As₂Te₃ [Pnn2] / r2SCAN+rVV10 / volume of the unit cell (Z = 4) 614.6 Å³ / volume per atom 30.73 Å³
InSn [I-4m2] / LDA / volume of the conventional unit cell (4 atoms) 103.0 Å³
gamma′-V2O5 [Pnma] / r2SCAN / unit-cell volume 385.8 Å³ / number of atoms in the cell 28
K3NdAs2S8 [C2/c] / r2SCAN+rVV10 / unit cell volume (56 atoms) 1524 Å³
1T-GeS₂ [P3̄m1] / PET-OMAD-S+D3(BJ) (machine-learned potential) (remark: doubtful: it relaxed to a cell whose proportions differ from the given one's by over 8%) / volume of the unit cell (3 atoms) 54.38 Å³
NbMoSi₄C₆ [Pmm2] / HSE06 / unit-cell volume (12 atoms) 135.5 Å³ / volume per atom 11.29 Å³
In₆Sb₅Bi [P4̄m2] / PET-OMAD-S (machine-learned potential) / unit cell volume (12 atoms) 421.0 Å³
GaAlO₃ [Cm] / PBEsol / unit cell volume 199.8 Å³ / number of atoms in the cell 20
MnRh3Pt [P21/m] / r2SCAN / conventional cell volume (10 atoms) 140.5 Å³
SrNiAuZn₂ [Cmcm] / BEEF-vdW / cell volume (Z = 4) 414.1 Å³
Sn₃Si₅ [P4̄3m] / r2SCAN / unit cell volume 201.7 Å³ / number of formula units Z 1
NaSrCdBi [F-43m] / SevenNet-0 (machine-learned potential) / cell volume (Z = 4) 504.8 Å³ / volume per atom 31.55 Å³